Sr$_{2}$MnVO$_{6}$ in C2/m, No. 12 by PBE+U => unit cell volume 241.0 Å³, number of formula units Z 2, volume per atom 12.05 Å³